[PBEsol+DMFT] tetragonal Co2RhTi3 (space group P4/mmm): electronic heat capacity coefficient γ = 25.392 mJ/(mol K²)
[PBEsol+DMFT] tetragonal FeNi2RuY4 (space group I4/mmm): electronic heat capacity coefficient γ = 14.152 mJ/(mol K²)